Simulation summary

WFe₄Pt in F-43m, no. 216 was studied in r²SCAN, where its reflectance (450 nm) equals 55 %, its reflectance (550 nm) equals 58 %, its reflectance (633 nm) equals 59 % and its reflectance (650 nm) equals 59 %.
Within r²SCAN, Mg4PdAg in F-43m is found to have a reflectance (450 nm) of 75 %, a reflectance (550 nm) of 77 %, a reflectance (633 nm) of 78 % and a reflectance (650 nm) of 78 %.
Within r²SCAN, Y2RhIrGa in Imm2 is found to have a reflectance (450 nm) of 45 %, a reflectance (550 nm) of 42 %, a reflectance (633 nm) of 50 % and a reflectance (650 nm) of 51 %.
Within r²SCAN, YbNi₂Zn₃ in P6/mmm, no. 191 is found to have a reflectance (450 nm) of 55 %, a reflectance (550 nm) of 51 %, a reflectance (633 nm) of 55 % and a reflectance (650 nm) of 57 %.
MgRh2Al in P4/mmm was studied in r²SCAN, where its reflectance (450 nm) equals 50 %, its reflectance (550 nm) equals 53 %, its reflectance (633 nm) equals 55 % and its reflectance (650 nm) equals 55 %.
Ru₄Ga₃Al in Pmmm, no. 47 was studied in r²SCAN, where its reflectance (450 nm) equals 43 %, its reflectance (550 nm) equals 26 %, its reflectance (633 nm) equals 37 % and its reflectance (650 nm) equals 47 %.
TaCu₂Zn in P4mm, no. 99 was studied in r²SCAN, where its reflectance (450 nm) equals 41 %, its reflectance (550 nm) equals 42 %, its reflectance (633 nm) equals 58 % and its reflectance (650 nm) equals 61 %.
ScHf₂Al₆ in P6/mmm, no. 191 was studied in r²SCAN, where its reflectance (450 nm) equals 52 %, its reflectance (550 nm) equals 47 %, its reflectance (633 nm) equals 50 % and its reflectance (650 nm) equals 50 %.
Within r²SCAN, PdZn₃ in I4/mmm, no. 139 is found to have a reflectance (450 nm) of 55 %, a reflectance (550 nm) of 59 %, a reflectance (633 nm) of 62 % and a reflectance (650 nm) of 64 %.
VCr5Ge2 in P-4m2 was studied in r²SCAN, where its reflectance (450 nm) equals 65 %, its reflectance (550 nm) equals 64 %, its reflectance (633 nm) equals 65 % and its reflectance (650 nm) equals 65 %.
Within r²SCAN, ErNi₂Al₃ in P6/mmm, no. 191 is found to have a reflectance (450 nm) of 41 %, a reflectance (550 nm) of 49 %, a reflectance (633 nm) of 46 % and a reflectance (650 nm) of 47 %.
Within r²SCAN, V₅Cr₄Au in P4/mmm, no. 123 is found to have a reflectance (450 nm) of 59 %, a reflectance (550 nm) of 55 %, a reflectance (633 nm) of 50 % and a reflectance (650 nm) of 50 %.
PaCo₃P in I4mm, no. 107 was studied in r²SCAN, where its reflectance (450 nm) equals 59 %, its reflectance (550 nm) equals 61 %, its reflectance (633 nm) equals 58 % and its reflectance (650 nm) equals 58 %.
Within r²SCAN, La4Cu3In in Pmm2 is found to have a reflectance (450 nm) of 49 %, a reflectance (550 nm) of 60 %, a reflectance (633 nm) of 61 % and a reflectance (650 nm) of 61 %.
Within r²SCAN, ZrTaSn in I4/mmm, no. 139 is found to have a reflectance (450 nm) of 48 %, a reflectance (550 nm) of 50 %, a reflectance (633 nm) of 55 % and a reflectance (650 nm) of 55 %.
Within r²SCAN, CaLa₂Ag₂Al₇ in R-3m, no. 166 is found to have a reflectance (450 nm) of 62 %, a reflectance (550 nm) of 62 %, a reflectance (633 nm) of 62 % and a reflectance (650 nm) of 62 %.